Computed values

crystal	symmetry	case	method	result
Ba2PdAuAl6	No. 166	-	r2SCAN meta-GGA	mean Ba Bader volume 28.6 Å^3; mean Pd Bader volume 38.6 Å^3; mean Au Bader volume 38.6 Å^3; mean Al Bader volume 16.3 Å^3
SiS2	-	two-dimensional structure, parallel-stacked bilayer with S directly above non-interfacial S	MS1	electron affinity (EA) 4.7 eV
BaSr2PbO5	No. 71	-	r2SCAN shifted to the HSE06 gap	refractive index for 589 nm light polarised parallel to the a-axis 2.04; n_b(589 nm) 2.01; index of refraction along c at a wavelength of 589 nm 2.04
C9H8MnO6(001) surface	No. 4	outermost layer 2 H (out of C2H3), subsurface 2 C (out of C2H), CH, C, H (out of C2H), C2H (out of C2H3) and CHO, from the bulk band edges	r2SCAN+rVV10	surface electron affinity (EA) 1.8 eV
BaIr6In12	R-3m	-	r2SCAN meta-GGA	width of the hyperbolic frequency range 0.00 eV; absorptive part ε_2 of the interband dielectric function averaged from 800 to 2500 nm 33
Rb3TlPu2Se6	C2/m	-	r2SCAN+rVV10	minimum plutonium–selenium bond distance d_min 2.85 Å; minimum thallium–selenium bond distance d_min 3.17 Å; minimum rubidium–selenium bond distance d_min 3.28 Å
Nb3WMo8	No. 71	-	r2SCAN meta-GGA	free-carrier plasma frequency 6.76 eV; root-mean-square Fermi velocity 7.61 ×10⁵ m/s; ρ·λ 8.80 ×10⁻¹⁶ Ω m²; smallest principal plasma frequency 6.57 eV; largest principal value of ω_p 6.90 eV; resistivity–mean free path product along the best axis 8.49 ×10⁻¹⁶ Ω m²
RaNiAtO6	No. 5	-	r2SCAN+U	depth of the opposite-spin VBM below the overall VBM 0.60 eV; opposite-spin conduction band edge above the CBM 0.18 eV
NiSi/Si(110) Schottky contact, with Ti segregated at the interface	-	-	r2SCAN meta-GGA	areal energy density of the interface 0.93 J/m²
Ag2ZnGeTe4(112) surface	No. 82	outermost layer half a layer of Te, subsurface Ag2ZnGe, from the bulk band edges	HSE06 hybrid DFT	surface electron affinity (EA) 5.2 eV
MgZn3S4	No. 6	-	DFT (PBEsol)	enthalpy of formation -1.0 eV atom⁻¹
AgBiSe2	No. 164	-	r2SCAN+rVV10	average electron effective mass 0.19 m0